First-principles data

At the HSE06 + spin-orbit coupling level, p-type carriers in monoclinic SbB3O6 (C2) shows a maximum S²σ/τ at 300 K of 9.1 ×10¹⁰ W/(m K² s), a maximum S²σ/τ at 600 K of 19 ×10¹⁰ W/(m K² s) and a maximum S²σ/τ at 900 K of 27 ×10¹⁰ W/(m K² s).

According to DFT-r2SCAN, orthorhombic ordered Si0.5Ge0.5 (Imm2) has a min. optical phonon freq. at Γ (imag. as negative) of 109.8 cm^-1, a directionally averaged lattice thermal conductivity κ_L at 300 K of 57.82 W/m-K and an orientation-averaged phonon thermal conductivity at 300 K for isotopically pure material of 66.65 W/m-K.

At the DFT-r2SCAN level, cubic CaRhAs (P2_13) (at 4 GPa) shows a cell volume per atom of 21 Å3/atom.

According to r2SCAN+rVV10, tetragonal BaRhBiSb (P4/nmm) has a mean Ba Bader volume of 28.3 Å3, a mean Rh Bader volume of 21.3 Å3, a mean Bi Bader volume of 39.4 Å3 and a mean Sb Bader volume of 30.0 Å3.

According to r2SCAN+rVV10, rhombohedral Ti3NbSe8 (R-3m) has a mean atoms-in-molecules (AIM) charge on Ti of 1.68 e, a mean atoms-in-molecules (AIM) charge on Nb of 1.71 e and a mean atoms-in-molecules (AIM) charge on Se of -0.84 e.

According to r2SCAN and r2SCAN+rVV10, monoclinic BiSnBS4 (P2_1) has an optical dielectric constant of 7.68, a phonon contribution to the static permittivity of 19.1, an index of refraction of 2.77, a Δn of 0.451, a sub-bandgap reflectance of 0.221 and an electronic polarizability α_e of 26.8 Å³ per formula unit.

At the r2SCAN+rVV10 level, monoclinic NpOF3 (C2/m) shows a hull distance of 107 meV atom⁻¹, a crystal binding energy relative to isolated atoms of 5.60 eV per atom, a D_calc of 6.94 g/cm^3 and a formation energy with SOC of -3.536 eV per atom.

According to DFT-r2SCAN, Ni3GeSi5 (P-3m1) has a net magnetic moment μ of 0.0 Bohr magnetons per atom.

At the DFT-r2SCAN level, tetragonal SrZnPF (P4/nmm) (at 600 K) shows a 50% quantile of the κ_L-weighted phonon frequency distribution of 62 cm^-1 and a 90% quantile of the κ_L-weighted phonon frequency distribution of 133 cm^-1.

At the r2SCAN with HSE06 band edges level, Sm on Rb's site in RbSmMo2O8 (Pbcn) (in the growth that favours it most) (remark: further charges may be stable) shows a formation energy at the VBM for charge state +2 of -5.90 eV, a formation energy at the VBM for charge state +1 of -1.67 eV, a formation energy at the VBM for charge state 0 of 2.80 eV, a formation energy at the VBM for charge state -1 of 7.20 eV and a formation energy at the VBM for charge state -2 of 11.73 eV.

At the r2SCAN shifted to the HSE06 gap level, rhombohedral Cs2KGa3F12 (R-3m) shows a n_⊥c (λ = 589 nm) of 1.45 and a n_c(589 nm) of 1.46.

At the DFT-r2SCAN level, orthorhombic La2CuAlS5 (Cmc2_1) shows a hole eff. mass (b direction) of 0.53 mₑ, a hole effective mass along a of 1.8 mₑ and a hole effective mass along c of 2.1 mₑ.

At the DFT-r2SCAN level, Cu as a dilute alloying solute in cubic MgZr3CN3 (Pm-3m) shows a dilute heat of solution of Cu of 2.41 eV, a copper solution energy E_sol at saturation of 2.41 eV, a lattice volume change per dissolved copper atom of 0.1 Å3 and an enthalpy of solution at saturation relative to that from the pure element of 0.00 eV.

According to DFT-r2SCAN, cubic Ba2Au6GaSi (Fm-3m) has a density of states at the Fermi energy of 0.25 per eV per atom.

At the DFT-PBEsol level, Mn substituting for Si (site 3 of 3) in Mg9Si5 (P63/m) (1 in 10) shows a substitution energy of 2.5 eV.

At the HSE12s level, orthorhombic InAl2NP2 (Imm2) shows a theoretical direct band gap of 1.768 eV.

According to r2SCAN with HSE06 band edges, a film of LaB6 on 6H-SiC(0001) (remark: this method failed its lab check) has an n-type barrier height of -0.91 eV and a p-type barrier height of 3.82 eV.

According to r2SCAN+U+rVV10, TlVI3 (C2/c) has a magnitude of the V spin magnetic moment with spin-orbit coupling of 2.65 μ_B.

At the DFT-r2SCAN level, tetragonal NiZnSi (P4/nmm) shows a plasma frequency of 6.57 eV, a Fermi velocity v_F (rms) of 6.84 ×10⁵ m/s, a product of resistivity and mean free path of 8.13 ×10⁻¹⁶ Ω m², a plasma frequency along the direction where it is lowest of 6.31 eV, a maximum plasma energy ħω_p of 6.69 eV and a figure of merit ρλ along the optimal transport axis of 7.64 ×10⁻¹⁶ Ω m².

According to DFT-PBEsol, CaTaIr (P4/nmm) (on the lattice of CaHfIr) has a (ρλ)_c of 71.66 10⁻¹⁶ Ω m².

According to DFT-r2SCAN, tetragonal BaCa2Pt2 (I4/mmm) has an absorptive part of the interband relative permittivity at 3 eV of 7.3 and an absorptive part of the interband relative permittivity at 5 eV of 4.8.

At the DFT-r2SCAN level, Pm3DyO6 (R-3) (remark: 4f levels left out) shows a hull distance of 2 meV atom⁻¹ and a D_calc of 7.06 g/cm^3.

According to DFT-r2SCAN, orthorhombic Ta2CrSi6 (C222) has a shear modulus μ of 151 GPa, a Young's modulus of 354 GPa, a ν of 0.17, a D_calc of 7.84 g/cm^3, a B of 178 GPa and an A_U of 0.07.

At the DFT-HSE06 level, monoclinic Rb3La2CeTe6 (C2/m) shows a theoretical E_g of 2.2 eV.

According to r2SCAN + spin-orbit coupling, BaSr2VF8 (P2/m) has a magnetocrystalline anisotropy constant of 0.054 MJ/m³ and a magnetocrystalline energy of 0.064 meV per magnetic atom.

According to DFT-r2SCAN, FeAlGe2 (P-3m1) has a cell volume per atom of 18 Å3/atom.

At the PET-OMAD-S (machine-learned potential) level, a neutral Se vacancy (site 3 of 3) in monoclinic HfSeTe (Cm) (27-atom cell, from the pure elements) (remark: doubtful: it includes the strain energy of another functional's geometry) shows a ΔE_f of 3.2 eV.

At the DFT-HSE06 level, cubic NaCaPbNbO6 (F-43m) shows a cell volume per atom of 13 Å3/atom.

At the r2SCAN+rVV10 level, P63/mcm Y5Si3(10-10) on Fd-3m La2Hf2O7(110) (remark: this method failed a lab check: work of separation) shows a work of separation (WoS) of 1.13 J/m^2.

According to DFT-r2SCAN, monoclinic Li2Mg8Ni (C2/m) has a Ni 3d projected DOS at the Fermi level (states/eV per Ni atom) of 0.41.

At the DFT-r2SCAN level, orthorhombic LiSi2N3 (Cmc2_1) shows a phononic thermal conductivity κ_ph parallel to the crystallographic a axis at 300 K from the BTE at the r2SCAN level of 50.70 W/m-K, a b-axis lattice thermal conductivity at 300 K from the Boltzmann transport equation with r2SCAN of 70.38 W/m-K, a lattice thermal conductivity along [001] at 300 K obtained by solving the BTE with r2SCAN force constants of 67.13 W/m-K, a cutoff MFP giving half of the total lattice thermal conductivity at 300 K by the BTE with the r2SCAN meta-GGA of 139.0 nm, a Tr(κ_L)/3 of the isotopically pure material at 300 K (BTE, r2SCAN functional) of 65.92 W/m-K and a four-phonon contribution to the total scattering rate of heat-carrying phonons at 300 K (BTE, r2SCAN) of 6.6 %.

According to r2SCAN+rVV10 shifted to the HSE06 gap, orthorhombic Bi3InTe6 (Cmc2_1) has a refractive index along the a axis at 589 nm of 4.96, a RI at 589 nm (along b) of 5.19 and a n_c(589 nm) of 5.41.